First-principles data

r²SCAN run on Ba₃Cu₄As₄ in C2/m finished: shortest Cu–As distance = 2.39 Å, shortest Ba–Cu distance = 3.09 Å
HSE06 run on FeUCl₆ in C2/m finished: size of the largest magnetic moment inside any iron atomic sphere = 3.62 μ_B, size of the largest magnetic moment inside any uranium atomic sphere = 1.87 μ_B
r²SCAN+rVV10 run on Al₂SbP in I-42d, at 600 K finished: median MFP of heat-carrying phonons = 230 nm, median group velocity of heat-carrying phonons = 3.0 km/s, median τ of heat-carrying phonons = 74 ps
r²SCAN run on Ti₂Ir₃Ga₂ in R-3m finished: calculated band gap with SOC = 0.00 eV